| Formula | Space group | Theory | Remark | Result |
|---|---|---|---|---|
| TiNb3Co8 | P3m1, trigonal | PBEsol | another spin order may be lower | magnetic moment 3.27 μB per formula unit |
| Zr2Cu2Zn15 | R-3m, rhombohedral | r2SCAN | - | magnetic moment per formula unit 0.00 μB |
| FrFeF3 | C2/c, monoclinic | r2SCAN+U | the magnetic order is undecided | total spin moment 4.0 μB/formula unit |
| FePt2Pd | P4/mmm, tetragonal | PBEsol | not the ground state | net moment 3.74 μB/formula unit |
| BaCu2O2 | I41/amd | PBE0 | - | total magnetic moment 0.00 μB per formula unit |
| Sc5Ru6Sn | P-3m1, trigonal | r2SCAN | - | total magnetization per formula unit 0.00 μB |
| Cu2ZnGeTe3Se | Cm, monoclinic | r2SCAN+rVV10 | - | total spin moment per formula unit 0.00 μB |
| HfTiVN3 | C2 | RPBE | another spin order may be lower | net moment per formula unit 1.34 μB |
| Ge4(CO3)Br6·H2O | P2_1/m, monoclinic | r2SCAN+rVV10 | - | magnetic moment per formula unit 0.00 μB |
| BaGe2S5 | Cm, monoclinic | r2SCAN | - | magnetic moment per formula unit 0.00 μB |
| scacchite (manganese(II) chloride) | R-3m, rhombohedral | LDA | in its own antiferromagnetic order | magnetic moment 0.00 μB/formula unit |
| TaNiRh | I4mm, tetragonal | r2SCAN | - | magnetic moment 0.00 μB per formula unit |